Simulation summary

cubic TaC(100) on top of hexagonal TaB2(10-12) by r²SCAN+rVV10 -> interfacial work of separation 3.52 J/m^2, shortest nearest-neighbour distance across the interface 2.13 Å, ΔΦ (TaC relative to TaB2) -0.498 eV
Cu6AlGe (copper aluminum germanide) (space group Pmm2, #25) by r²SCAN -> λ at the reflectance dip 560 nm, reflectivity at the dip 42 %
magnesium orthovanadate (Mg3V2O8) (space group Cmce, #64), vanadium-site Ir (Ir_{V}), 1 out of 4 by HSE -> substitution energy E_sub 9.06 eV
cubic Cu3TaS4(100)/cubic Cs2PbCl6(100) junction by r²SCAN+rVV10 with HSE06 band edges -> VBO (Cu3TaS4 relative to Cs2PbCl6) 1.60 eV, CBO (Cu3TaS4 relative to Cs2PbCl6) 2.02 eV
π-erbium orthoborate by r²SCANh, of the electrons alone, at long wavelengths -> double refraction 0.014, RI 1.798 [observed: ErBO3 (phase not stated): refractive index 1.816 (at 589 nm, middle principal value)]
half-Heusler LiCdP (space group F-43m, #216) by GGA-PBEsol -> formation enthalpy -0.47 eV/atom
AgMg3S4 (silver magnesium sulfide) (space group Pm-3m, #221) by r²SCAN -> Ag 4d electron count per atom (filled states) 9.6, DOS-weighted average of E − E_F over occupied Ag 4d states -4.32 eV, S 3p electron count per atom (filled states) 5.3, DOS-weighted average of E − E_F over occupied S 3p states -3.00 eV
zincblende Ge0.5Si0.5, Si-site Co (CoSi) by r²SCAN with HSE06 band edges -> number of singly occupied orbitals in the 0 charge state 1, number of singly occupied orbitals in the -1 charge state 2
SrMnCoAs2 (space group I-4m2) by r²SCAN -> V_zz(As) -7.09 ×10²¹ V/m², electric field gradient asymmetry η at the arsenic nucleus 0.34, magnitude of the As quadrupole coupling constant 53.3 MHz, highest NQR transition frequency for As 27.1 MHz
melt-quenched amorphous SiLaAlOxNy (Si:La:Al = 67:28:5, O:N = 81:19) by r²SCAN+rVV10 (remark: a learned potential made the glass; this method failed its lab check; its conductivities tend to be low) -> κ_AF at 100 K 0.341 W/mK, κ_AF at 150 K 0.473 W/mK, κ_AF at 200 K 0.569 W/mK, κ_AF at 250 K 0.640 W/mK, κ_AF at 400 K 0.766 W/mK, κ_AF at 500 K 0.810 W/mK
CuMg7O8 (copper magnesium oxide) (space group P4/mmm, #123) by r²SCAN -> d ln M/d ln V 0.32, B 170 GPa
BaCaS2 (space group P63/mmc) by LDA -> volume 25.7 A^3/atom
Ti-V-Ir-Al compound TiVIrAl (space group F-43m, #216) by r²SCAN -> Al 3p electron count per atom (filled states) 2.6, Al 3p-band center vs. VBM (occupied states) -3.54 eV
CaLaAsTe (space group R3m, #160), evaluated at temperature T = 600 K by r²SCAN+rVV10 -> lattice thermal conductivity along the a axis within a single 100 nm grain 2.3 W/mK, phonon thermal conductivity in the b direction inside one 100 nm grain 2.3 W/mK, grain-interior phonon thermal conductivity parallel to c at 100 nm grain size 1.6 W/mK
P-3m1 ZrTe2(0001) on Fm-3m LiI(110) by r²SCAN+rVV10 (remark: this method failed a lab check: work of separation) -> interfacial work of separation 0.19 J/m^2
Hf3TaV8 (space group P3m1) by r²SCAN -> DOS(E_F) 1.25 per eV per atom
DyMoO4Cl (space group C2/m), interstitial H, in the growth that favours it most by r²SCAN with HSE06 band edges -> formation energy E_f of the defect with charge +1 for a Fermi level at the top of the valence band -1.22 eV, formation energy E_f of the defect with charge 0 for a Fermi level at the top of the valence band 1.48 eV, formation energy E_f of the defect with charge -1 for a Fermi level at the top of the valence band 4.95 eV
Sr2Ca2Bi2S (strontium calcium bismuth sulfide) (space group I4/mmm, #139) by r²SCAN -> formation enthalpy -1.50 eV/atom
alpha-cobalt sulfate by r²SCAN+U -> AFM ordering temperature (T_N) 18 K, T_ord (mean field) 24 K, Θ_CW -31 K, spin wave (SW) bandwidth W_SW 6.2 meV, fastest spin-wave speed 2.9 km/s, smallest spin wave velocity 0.39 km/s [observed: Néel temperature 15.5 K (α, CrVO4 type), Curie-Weiss temperature -47 K (α)]
BaSr4Au2O8 (barium strontium gold oxide) (space group I4/mmm, #139), Sr-site Li (LiSr), in the growth limit that most favours this defect by r²SCAN with HSE06 band edges (remark: further charges may be stable) -> formation energy E_f of the defect with charge 0 for a Fermi level at the top of the valence band 1.84 eV, formation energy E_f of the defect with charge -1 for a Fermi level at the top of the valence band 2.48 eV
cubic YB12(111) on top of cubic LaRh2(111) by r²SCAN+rVV10 -> interfacial work of separation 4.43 J/m^2, shortest nearest-neighbour distance across the interface 2.33 Å, ΔΦ (YB12 relative to LaRh2) 2.81 eV
Nb-Ru-Ir-Cu compound NbRuIrCu (space group Pmmm, #47) by r²SCAN -> volume 14.2 A^3/atom
melt-quenched amorphous Sb0.3Te0.38Se0.32 by r²SCAN with HSE06's shift (remark: a learned potential made the glass) -> refractive index at 1550 nm 4.172
Sc2InSe4 (space group Cmcm), (100) surface, ending in Sc2InSe4 over Sc2InSe4 by r²SCAN -> Δz of surface In (positive away from the slab center) 0.30 Å, Δz of surface Sc (positive away from the slab center) -0.31 Å